Compound, Symmetry, Theory, Remark, K_0 [GPa]
TaPt4Zn3, "P4/mmm, tetragonal", DFT-r2SCAN, -, 208
PtS2, "Pnma, orthorhombic", DFT-r2SCAN, -, 88
TaNb3Ni2, Fmm2, DFT-PBEsol, -, 215
Nb3Se3S, P63/m, DFT-r2SCAN, -, 86
kappa-phase Hf9Mo4Si, -, DFT-r2SCAN, -, 145
Ti3V4Mo2, C2/m, DFT-r2SCAN, -, 146
KNa4CuO2Se, P4/mmm, MACE-MPA-0+D3(BJ) (machine-learned potential), -, 30
Cs4U3Mo3O20, "P1, triclinic", DFT-r2SCAN, -, 30
AuGeSiP3, "Cm, monoclinic", DFT-r2SCAN, -, 94
Co5Ni, C2/m, DFT-r2SCAN, -, 209
Zr2FePd, "P4/mmm, tetragonal", DFT-r2SCAN, -, 131
α-GaPO4, P3121, DFT-r2SCAN, -, 42
TiNb4CN4, "P3m1, trigonal", DFT-PBEsol, -, 312
MgNiO2, P4/mmm, r2SCAN+U, -, 189
NbMo2Ge6, "C222, orthorhombic", DFT-r2SCAN, -, 168
LaInGeN2O2, "P3m1, trigonal", MACE-MPA-0 (machine-learned potential), doubtful: the cell is unstable against strain in DFT, 105